Computed values

Hf₄GeN₃ [P6₃/mmc] by phonons alone in r2SCAN, at 300 K → mean free path of electrons at 300 K in r2SCAN 4.1 nm